Computed values

Pd15CoMn4 (P4/mmm) / MACE-MPA-0 (machine-learned potential) / volume of the unit cell 305.0 Å³ / number of formula units Z 1
CuCl3 (P-1) / r2SCAN+U+rVV10 / volume of the unit cell 180.4 Å³ / number of formula units Z 2
CoMnB2 (Pmc21) / SevenNet-0 (machine-learned potential) / volume of the unit cell 63.68 Å³ / number of formula units Z 2
AlInF4 (P4/mbm) / r2SCAN / volume of the unit cell 164.2 Å³ / number of atoms in the cell 12
Al5Ti2Ge (Cmmm) / r2SCAN / volume of the unit cell (Z = 2) 248.8 Å³
scheelite-type TcRbO4 / SevenNet-0 (machine-learned potential) / volume of the unit cell 480.5 Å³ / number of atoms in the cell 24 / volume per atom 20.02 Å³
CuAg2SiTe4 (I-42m) / r2SCAN+SOC / volume of the unit cell 459.9 Å³ / number of atoms in the cell 16 / volume per atom 28.74 Å³
Rb2AsSnH (P21/m) / r2SCAN / volume of the unit cell 318.4 Å³ / number of atoms in the cell 10
Ni3CoGe4 (Pm) / PBEsol / volume of the unit cell 103.8 Å³ / number of formula units Z 1
BaAuP (I41md) / PBEsol / volume of the unit cell 294.9 Å³ / number of atoms in the cell 12 / volume per atom 24.57 Å³
Sr5Pd2In (I4/mcm) / r2SCAN / volume of the unit cell 1082 Å³ / number of atoms in the cell 32 / volume per atom 33.82 Å³
NiPtRu2 (P4/mmm) / SevenNet-l3i5 (machine-learned potential) / volume of the unit cell 54.81 Å³ / number of formula units Z 1 / volume per atom 13.70 Å³
Zn3RhAs3 (P1) / r2SCAN+rVV10 / volume of the unit cell 1437 Å³ / number of formula units Z 11
Mg5ZnS6 (Cmmm) / PBE+D4 / volume of the unit cell 416.4 Å³ / number of atoms in the cell 24
VCrN2 (P63/mmc) / r2SCAN / volume of the unit cell (Z = 2) 69.36 Å³
Ge4C (I-4m2) / GFN1-xTB (tight binding) / volume of the unit cell (Z = 4) 384.6 Å³ / volume per atom 19.23 Å³